Calculated properties

| Compound | Space group | Theory | Result |
|---|---|---|---|
| TiSe | Pnma | PET-MAD-S 1.6 (machine-learned potential) | volume of the unit cell (Z = 4) 140.1 Å³ |
| Pb3HfTi2O9 | P4/mmm | PBEsol | conventional cell volume (Z = 1) 190.9 Å³; volume per atom 12.73 Å³ |